Computed values

C<sub>3</sub>H<sub>10</sub>BF<sub>4</sub>N [P2<sub>1</sub>/m, monoclinic] / r2SCAN+rVV10 / energy above hull: 76 meV/atom / cohesive energy: 4.25 eV/atom / density: 1.56 g/cm³
Rb<sub>2</sub>NpSnTe<sub>4</sub> (rubidium neptunium tin telluride) [P2/m, monoclinic] / r2SCAN+rVV10 / energy above hull: 43 meV/atom / cohesive energy: 3.53 eV/atom / density: 5.67 g/cm³ / formation energy with spin-orbit coupling: -1.015 eV/atom